Calculated properties

formula  space group  case  theory  remark  result
Bi3SbO7  P-1  interstitial H  r2SCAN with HSE06 band edges  -  ε(+1/−1) − Ev 2.79 eV; Ec − ε(+1/−1) 0.74 eV
α-Al2O3  R-3c  C-vacancy pair (CAl–VAl)  PBE0  C_Al–v_Al(-3) may not be converged; C_Al–v_Al(-4) may not be converged  ε(−3/−4) − Ev 6.91 eV
Ta4Co5As5  I-4  Se incorporated on the As sublattice (SeAs), Wyckoff site 2c, atomic coordinates 0, 0.5, 0.25  r2SCAN with HSE06 band edges  -  ε(+1/0) − Ev 1.83 eV; Ec − ε(+1/0) 0.05 eV
berlinite (AlPO4)  P3121  interstitial Li  r2SCAN with HSE06 band edges  further charges may be stable  ε(+1/0) − Ev 5.95 eV; Ec − ε(+1/0) 1.76 eV
zircon (ZrSiO4)  -  P incorporated on the Si sublattice (PSi)  DFT-HSE06  -  ε(+1/−1) − Ev 5.60 eV; Ec − ε(+1/−1) 0.85 eV
pyrite-type MgTe2  -  Mg-site vacancy (VMg)  r2SCAN+rVV10 with HSE06 band edges  further charges may be stable  ε(0/−1) − Ev 0.25 eV; Ec − ε(0/−1) 1.57 eV; ε(−1/−2) − Ev 0.48 eV; Ec − ε(−1/−2) 1.34 eV
1T-HfS2  P-3m1  interstitial Li  r2SCAN+rVV10 with HSE06 band edges  -  ε(+1/0) − Ev 1.83 eV; Ec − ε(+1/0) 0.02 eV
valentinite (Sb2O3)  -  Fe incorporated on the Sb sublattice (FeSb)  r2SCAN with HSE06 band edges  further charges may be stable  ε(+1/0) − Ev 0.56 eV; Ec − ε(+1/0) 2.64 eV; ε(0/−1) − Ev 1.32 eV; Ec − ε(0/−1) 1.87 eV; ε(−1/−2) − Ev 2.91 eV